Q: What does r2SCAN meta-GGA give for hexagonal AlNbO3 [P-6m2, #187]?
A: The unit cell volume (Z = 1) is 50.75 Å³.

Task: estimate the DFT (PBEsol) result for trigonal InAl2As3 [P3m1, #156].
Answer: volume of the unit cell 147.6 Å³ and number of atoms in the cell 6

Q: What does r2SCAN meta-GGA give for BaAg2Sn2 [C2/m]?
A: The unit cell volume (10 atoms) is 270.4 Å³.

Q: What does PET-OMAD-S (machine-learned potential) give for rhombohedral Pd2CuSn4 [R-3m, #166]?
A: The unit cell volume (hexagonal axes, 21 atoms) is 427.9 Å³.